Pb<sub>2</sub>Zn<sub>3</sub>SiCl<sub>18</sub>, 2D form by GGA-PBEsol (remark: doubtful: the cell and its end members may not have kept one structure) -> mixing enthalpy ΔH<sub>mix</sub> with respect to ZnPbCl<sub>6</sub> and ZnSiCl<sub>6</sub> in the same 2D structure 0.107 meV atom⁻¹